Computed values

Crystal, Symmetry, Functional, Result
Zr4Ir3RhPt4Zn4, "P-43m, cubic", SCAN+rVV10, volume of the conventional unit cell 250.1 Å³; number of atoms in the cell 16
RuRh2In2Ga, "I4/mmm, tetragonal", r2SCAN, volume of the conventional unit cell 371.5 Å³; number of atoms in the cell 24
La3Ge2N3O4, "I-4m2, tetragonal", r2SCAN, volume of the conventional unit cell (Z = 2) 305.2 Å³
SrGaGeH, P3m1, r2SCAN, volume of the conventional unit cell 77.04 Å³; number of atoms in the cell 4
tetragonal caesium superoxide, "I4/mmm, tetragonal", PBE, volume of the conventional unit cell (6 atoms) 147.0 Å³
SrIrCd2, Cm, HSE06, volume of the conventional unit cell (8 atoms) 208.0 Å³
TaV3Co4Ge4, "Pm, monoclinic", PBEsol, volume of the conventional unit cell (12 atoms) 153.0 Å³
La3MnGa3, "C2/m, monoclinic", r2SCAN, volume of the conventional unit cell 723.8 Å³; number of formula units Z 4
In2BAs2Sb, "Imm2, orthorhombic", r2SCAN-L, volume of the conventional unit cell 297.8 Å³; number of atoms in the cell 12
Rb2Be3TeSe3, "Cc, monoclinic", HSEsol, volume of the conventional unit cell (Z = 4) 858.2 Å³
RuFe, "Cmmm, orthorhombic", PBE, volume of the conventional unit cell (Z = 2) 52.84 Å³
HfIrSi5, "P4/mmm, tetragonal", HSE06, volume of the conventional unit cell (7 atoms) 108.7 Å³